First-principles data

Compound  Space group  Functional  Result
HfGe2 (hafnium digermanide)  P6_222, No. 180  r²SCAN  formation energy relative to the convex hull 64 meV/atom; cohesive energy E_c 5.12 eV atom⁻¹; DOS at the Fermi level 0.33 per eV per atom; bare linear specific-heat coefficient γ_b 2.37 mJ/(mol K²); density 10.19 g/cm³; DFT+SOC formation energy -0.415 eV atom⁻¹
Ti6CoP2  P-62m  r²SCAN  formation energy relative to the convex hull 51 meV/atom; cohesive energy E_c 5.24 eV atom⁻¹; DOS at the Fermi level 0.61 per eV per atom; bare linear specific-heat coefficient γ_b 12.87 mJ/(mol K²); density 5.14 g/cm³
NiPdPtAu  P4mm, No. 99  r²SCAN  formation energy relative to the convex hull 70 meV/atom; cohesive energy E_c 4.52 eV atom⁻¹; DOS at the Fermi level 0.67 per eV per atom; bare linear specific-heat coefficient γ_b 6.32 mJ/(mol K²); density 15.77 g/cm³; DFT+SOC formation energy -0.049 eV atom⁻¹
V4AuGaN2  P-6m2, No. 187  r²SCAN  formation energy relative to the convex hull 74 meV/atom; cohesive energy E_c 5.12 eV atom⁻¹; DOS at the Fermi level 0.50 per eV per atom; bare linear specific-heat coefficient γ_b 9.52 mJ/(mol K²); density 8.58 g/cm³; DFT+SOC formation energy -0.808 eV atom⁻¹
BaMg2Zn9  R-3m, No. 166  r²SCAN  formation energy relative to the convex hull 57 meV/atom; cohesive energy E_c 1.72 eV atom⁻¹; DOS at the Fermi level 0.26 per eV per atom; bare linear specific-heat coefficient γ_b 7.2 mJ/(mol K²); density 6.04 g/cm³
Pd4Cu5Si  P-1  r²SCAN  formation energy relative to the convex hull 32 meV/atom; cohesive energy E_c 4.31 eV atom⁻¹; DOS at the Fermi level 0.26 per eV per atom; bare linear specific-heat coefficient γ_b 6.2 mJ/(mol K²); density 9.92 g/cm³
IrTeSe2  P1, No. 1  r²SCAN  formation energy relative to the convex hull 90 meV/atom; cohesive energy E_c 3.84 eV atom⁻¹; DOS at the Fermi level 0.03 per eV per atom; bare linear specific-heat coefficient γ_b 0.32 mJ/(mol K²); density 8.13 g/cm³; DFT+SOC formation energy -0.221 eV atom⁻¹
CsTl2NpBr8  P2/m  r2SCAN+rVV10  formation energy relative to the convex hull 110 meV/atom; cohesive energy E_c 3.17 eV atom⁻¹; DOS at the Fermi level 0.24 per eV per atom; bare linear specific-heat coefficient γ_b 6.7 mJ/(mol K²); density 5.37 g/cm³; DFT+SOC formation energy -1.287 eV atom⁻¹